Computed values

crystal & symmetry & system & functional & remark & result \\
\hline
Cr2MoCN2 & P6_3/mmc, no. 194 & - & r²SCAN & - & largest atomic magnetic moment 2.30 Bohr magnetons; saturation magnetization 0.00 T; ferromagnetic stabilization energy relative to the lowest competing magnetic order -198 meV per magnetic atom \\
beta-NaFeO2-type CdGeN2 & - & conduction electrons & HSE06+SOC & - & thermopower S with 1e+18 carriers/cm³ at 600 K -367 μV K⁻¹; thermopower S with 1e+19 carriers/cm³ at 600 K -182 μV K⁻¹; thermopower S with 1e+20 carriers/cm³ at 600 K -57 μV K⁻¹ \\
Y-Sc-Al compound YSc4Al2 & R-3m, no. 166 & - & r²SCAN & - & volume-normalised absorption cross-section of a small spherical particle in water over 400–700 nm 16 μm²/μm³; volume-normalised absorption cross-section of a small spherical particle in water over 700–1350 nm 5.9 μm²/μm³ \\
Y-Pd-In compound Y2Pd2In & P4/mbm, no. 127 & - & r²SCAN & - & bulk modulus B0 92 GPa \\
tantalum niobium sulfide (TaNb2S6) & C2/m, no. 12 & - & r2SCAN+rVV10 & - & electronic DOS at the Fermi energy 0.41 per eV per atom \\
WTiSi3C5 & P3m1 & - & PET-OMat-S (machine-learned potential) & - & bulk modulus B0 188 GPa \\
Ag4HgGe2S7 & Cc, no. 9 & - & HSE06 & - & calculated smallest direct gap 1.67 eV; calculated SOC-corrected band gap 1.62 eV; calculated direct band gap with SOC 1.66 eV \\
ErPdBi & F-43m & - & AM05 & - & bulk modulus B0 91 GPa \\
strontium copper germanide (SrCu4Ge2) & Cmmm, no. 65 & - & r²SCAN & - & imaginary part of the interband dielectric function at 3 eV 9.3; imaginary part of the interband dielectric function at 5 eV 7.3 \\
KNaZrS3 & C2/c & - & r2SCAN+rVV10 & - & electron band mass 1.30 m_e \\
diamond cubic Si & - & gold–carbon complex (AuSi–CSi) & HSE06 & at or just beyond a band edge in HSE06 & (−/2−) thermodynamic transition level above the valence band edge 1.17 eV; (−/2−) thermodynamic transition level below the conduction band edge -0.02 eV \\
B19 TiAu & - & (100) slab, terminated by TiAu over TiAu & r²SCAN & - & direction-averaged surface stress (tensile positive) 1.7 N/m \\
GeBi2Te4 & R-3m, no. 166 & tantalum replacing germanium (TaGe), 1 of 4 replaced & PET-OMat-S (machine-learned potential) & doubtful: it includes the strain energy of another functional's geometry & ΔE_sub 1.09 eV \\
magnesium nickel manganese fluoride (MgNiMnF6) & P-31c, no. 163 & - & HSE06 & - & calculated smallest direct gap 5.45 eV \\
ordered GeTe0.5Se0.5 & R-3m, no. 166 & - & r2SCAN+SOC & The undoped crystal's own electrons and holes change the coefficient by 10 μV/K or more up to 10¹⁸ per cm³ at 600 K and up to 10¹⁹ at 900 K, and the second set's often at heavier doping and lower temperature too. Those values hang on the gap, and on giving electrons and holes the same relaxation time. r2SCAN usually makes a gap too narrow. HSE06 gives these bands a gap of 0.44 eV & undoped electrical conductivity over relaxation time at 300 K 0.068 ×10¹⁸ per Ω m s; undoped electrical conductivity over relaxation time at 600 K 1.3 ×10¹⁸ per Ω m s; undoped electrical conductivity over relaxation time at 900 K 5.5 ×10¹⁸ per Ω m s \\
Ti-Pd-Zn compound Ti2Pd4Zn3 & C2/m, no. 12 & - & r²SCAN & - & reflectance at 450 nm 51 %; reflectance at 550 nm 53 %; reflectance at 633 nm 54 %; reflectance at 650 nm 54 % \\
Rh4SnGe3 & Pm & - & r²SCAN & - & volume-normalised absorption cross-section of a small spherical particle in water over 400–700 nm 14 μm²/μm³; volume-normalised absorption cross-section of a small spherical particle in water over 700–1350 nm 4.9 μm²/μm³ \\
Zn3Si7P6 & I-43m, no. 217 & - & r²SCAN & - & net magnetic moment μ 0.10 μB per atom \\
Pb3Sn2S2Te3 & R3m, no. 160 & - & HSE06 & - & calculated bandgap energy 0.60 eV \\
Ba-La-Ni compound BaLaNi10 & Pmmm, no. 47 & - & r²SCAN & - & product of resistivity and electron mean free path along the least favourable axis 16.6 ×10⁻¹⁶ Ω m²; spin polarisation of the current 10 % \\
TiCoNiGe & I-4m2 & - & r2SCAN+SOC & - & magnetic polarization J (spin only) 0.29 T \\
calcium magnesium mercury oxide (CaMg7Hg8O16) & C2/m, no. 12 & - & GGA-PBEsol & - & net magnetic moment μ 0.00 μB per atom \\
YV2Ru2 & I4/mmm & - & r²SCAN & The state that began with all its spins parallel has lost its moments, and lies 3.1 meV per spin above this order in r2SCAN, which is far less than parallel spins do in the model. So its spins don't follow the model, and none of these values can be relied on & magnetic transition temperature from mean-field theory (MFT) 201 K; bandwidth of the spin-wave dispersion 374 meV \\
ordered Hg0.5Zn0.5Se & I-42d, no. 122 & interstitial selenium (Se_i), in the growth regime where the defect forms most readily & r2SCAN+rVV10 with HSE06 band edges & - & formation energy with the Fermi level at midgap 1.80 eV \\